Simulation summary

Within LDA, FeGaMnNi in #216 (5 GPa) is found to have a DOS within ~0.2 eV of EF of 0.742 states/eV per atom, a mean Fermi speed of 1.460 10⁵ m/s, a spin polarization around the Fermi energy of 73.63 % and a largest atomic spin magnetic moment of 2.615 μB. Within r²SCAN, In7NSb6 in #160 is found to have a crystal density of 5.674 g/cm^3, a mean NN distance of 2.691 angstrom, an a of 4.505 angstrom, a lattice constant c of 77.35 angstrom and a mean Sb-site bond distance (CN = 4) of 2.808 angstrom. Within r2SCAN+rVV10, AuBr3Rb in #12 is found to have a ΔE_hull of 0.0 meV per atom, a cohesive energy per atom of 2.78 eV atom⁻¹, a crystal density of 5.35 g/cm^3 and a ΔEf with SOC of -0.955 eV atom⁻¹. Ca2Cu3 in #63 was studied in r²SCAN, where its crystal density equals 4.26 g/cm^3, its signed distance to the hull of all other phases (positive above) equals 27 meV per atom, its cohesive energy per atom equals 3.26 eV atom⁻¹ and its electronic density of states at the Fermi level N(EF) equals 0.46 per eV per atom. Sn on Sb's site in marcasite-type RuSb2 in Pnnm was studied in r2SCAN with HSE06 band edges (remark: further charges may be stable), where its ε(−1/+1) − Ev equals 0.10 eV and its Ec − ε(−1/+1) equals 0.39 eV. Within r²SCAN, BaCuS4Sn2 in #63 is found to have a 5p orbital population per Sn atom (occupied states) of 1.7, a 3p orbital population per S atom (occupied states) of 4.9 and a sulfur 3p band centre (filled states only, Fermi level at zero) of -3.34 eV. Within PET-OMat-S (machine-learned potential), RuZn4Cd2 in I4/mmm is found to have a modulus of rigidity (Hill average) of 42.82 GPa, a Hill-averaged Young's modulus of 111.3 GPa, a Γ-point frequency of the computational cell's topmost phonon branch of 223.6 1/cm, an energy of mixing ΔE_mix (reference states: RuZn6 and RuCd6, both in space group Fm-3m) of 64.72 meV per atom, a Hill-averaged Poisson ratio of 0.300 and a vL (polycrystal) of 4.333 km/s. Within r²SCAN, BaSiTeO6 in P312 is found to have an electron effective mass in the ab plane of 0.50 m₀ and an effective electron mass in the c direction of 0.90 m₀. Within HSE06 + spin-orbit coupling, p-type carriers in inverse spinel magnesium indium oxide in #74 is found to have a Seebeck coefficient at 900 K and a carrier concentration of 1e+18 cm⁻³ of 885 μV/K, a Seebeck coefficient at 900 K and a carrier concentration of 1e+19 cm⁻³ of 687 μV/K, a Seebeck coefficient at 900 K and a carrier concentration of 1e+20 cm⁻³ of 488 μV/K and a Seebeck coefficient at 900 K and a carrier concentration of 1e+21 cm⁻³ of 291 μV/K. Within r²SCAN, K2NaNbO4 in #82 is found to have a ΔE_hull of 33 meV per atom, a cohesive energy per atom of 4.95 eV atom⁻¹ and a crystal density of 2.99 g/cm^3. Within r²SCAN, LaPt3In3 in P63/m is found to have a La-site field-gradient asymmetry parameter of 0.00, an electric field gradient Vzz at In of 15.9 ×10²¹ V/m² and an In-site field-gradient asymmetry parameter of 0.32. Ir4Sb4Se3Te in #146 was studied in r²SCAN, where its calculated Eg (direct) equals 1.520 eV. K4SeTe in #123 (cell parameters taken from Rb4TeSe) was studied in PBEsol+D3(BJ)-ATM, where its lowest ω_opt(Γ) (< 0 if imaginary) equals 62.00 1/cm. Within PET-OMAD-S (machine-learned potential), Ba2S3Sr in #71 (remark: without LO-TO splitting) is found to have a highest optical phonon frequency at Γ of 207 1/cm. Within r2SCAN+rVV10 with HSE06 band edges, cubic TiTc(100)/orthorhombic Ag3PS4(100), fit 2 (remark: this method failed a lab check: a barrier's change between two metals on one substrate) is found to have an n-SBH of 1.05 eV and a p-SBH of 1.24 eV. Within r2SCAN+rVV10, C2/c Lu2SiO5(20-1) on F-43m BP(110) is found to have a W_sep of 1.22 J m-2, a shortest film–substrate distance of 1.48 angstrom and an interfacial dipole energy of -1.96 eV. Within r²SCAN, the (010) surface of Cu3PSe3S in Cm (ending in half a plane of CuSe over CuSe) is found to have a work function Φ of 5.2 eV. B5Ir3W2 in #44 was studied in r²SCAN, where its density of states at the Fermi energy equals 0.27 per eV per atom. cubic pyrochlore calcium pyrotantalate was studied in HSEsol, where its calculated band gap Eg equals 3.7 eV. CoFe2 in #164 ((0001) biaxial strain, ε = +2.4%) was studied in GGA-PBEsol, where its ε⊥ (normal to the (0001) plane) equals -1.349 %. KCa(CO3)F in P-6m2 was studied in r²SCAN, where its first moment of the normalized potassium partial phonon density of states equals 134 1/cm, its first moment of the normalized calcium partial phonon density of states equals 213 1/cm, its first moment of the normalized carbon partial phonon density of states equals 1017 1/cm, its first moment of the normalized oxygen partial phonon density of states equals 481 1/cm and its first moment of the normalized fluorine partial phonon density of states equals 211 1/cm. ScPaTe4 in P2/m was studied in r2SCAN+rVV10 shifted to the HSE06 gap, where its n(0) equals 3.09, its high-frequency dielectric constant equals 9.56, its refractive index at 589 nm equals 4.09, its long-wavelength refractive-index anisotropy equals 0.427, its birefringence at a wavelength of 589 nm equals 0.894 and its optical absorption edge at 1 μm⁻¹ (direct transitions only) equals 1.79 eV. Within r²SCAN, Ba2O6SbSn in #225 is found to have an unscreened plasma frequency of 3.66 eV, a square root of the mean-square Fermi velocity of 9.46 ×10⁵ m/s and an electrical resistivity times electron MFP of 35.7 ×10⁻¹⁶ Ω m². Within HSE06 + spin-orbit coupling, p-type carriers in ReO2F3 (rhenium dioxide trifluoride) in #14 (remark: The holes are so heavy that they may hop rather than move in bands, which the calculation assumes) is found to have a Seebeck coefficient at 600 K and a carrier concentration of 1e+18 cm⁻³ of 870 μV/K, a Seebeck coefficient at 600 K and a carrier concentration of 1e+19 cm⁻³ of 671 μV/K, a Seebeck coefficient at 600 K and a carrier concentration of 1e+20 cm⁻³ of 473 μV/K and a Seebeck coefficient at 600 K and a carrier concentration of 1e+21 cm⁻³ of 274 μV/K. HoNiBi in F-43m was studied in r2SCAN + spin-orbit coupling (remark: The undoped crystal's own electrons and holes change the coefficient by 10 μV/K or more up to 10¹⁸ per cm³ at 300 K, up to 10¹⁹ at 600 K and up to 10²⁰ at 900 K, and the second set's often at heavier doping and lower temperature too. Those values, of which some even have their sign reversed, hang on the gap, and on giving electrons and holes the same relaxation time. In the DFT code and without spin-orbit coupling, HSE06 gives these bands a gap of 0.30 eV), where its ni(300 K) equals 3.9e+17 cm^-3, its ni(600 K) equals 1e+19 cm^-3 and its ni(900 K) equals 3.8e+19 cm^-3. BiLa5Rh2 in #140 was studied in r²SCAN, where its magnetization M equals 0.1 Bohr magnetons per atom. Within r2SCAN with HSE06 band edges, Al on the Si site in BaF2O7Si2Y2 in #2 (2i, frac. coords. 0.27 0.93 0.22, growth conditions minimizing the defect's E_form) (remark: further charges may be stable) is found to have a formation energy in the 0 charge state with the Fermi level at the valence band maximum of 1.78 eV and a formation energy in the -1 charge state with the Fermi level at the valence band maximum of 3.23 eV. LiCaSn in P-6m2 was studied in r²SCAN, where its stiffness matrix element C11 equals 79.8 GPa, its stiffness matrix element C12 equals 22.0 GPa, its stiffness matrix element C13 equals 14.5 GPa, its stiffness matrix element C33 equals 60.2 GPa and its stiffness matrix element C44 equals 29.4 GPa. Within r2SCAN+rVV10, LiRaSb in #194 is found to have an energy separation ΔE to the next valence band of 0.00 eV. Within r²SCAN, Zr2RhGa2 in P4/mbm is found to have a first-neighbor distance r(Ga–Ga) of 2.50 angstrom, a shortest Rh–Ga bond length of 2.58 angstrom and a shortest Zr–Ga bond length of 2.71 angstrom. Holes in Bi3GaO6 in Cmc21 was studied in r2SCAN + spin-orbit coupling, where its Seebeck coefficient at 600 K and a carrier concentration of 1e+18 cm⁻³ equals 807 μV/K, its Seebeck coefficient at 600 K and a carrier concentration of 1e+19 cm⁻³ equals 609 μV/K, its Seebeck coefficient at 600 K and a carrier concentration of 1e+20 cm⁻³ equals 412 μV/K and its Seebeck coefficient at 600 K and a carrier concentration of 1e+21 cm⁻³ equals 223 μV/K. Bi vacancy in Bi4GeTe7 in P-3m1 (site 2d at 1/3 2/3 0.15, in the growth that favours it most) was studied in r2SCAN+rVV10 with HSE06 band edges, where its formation energy in the +1 charge state with the Fermi level at the valence band maximum equals 1.00 eV, its formation energy in the 0 charge state with the Fermi level at the valence band maximum equals 1.68 eV and its formation energy in the -3 charge state with the Fermi level at the valence band maximum equals 1.74 eV.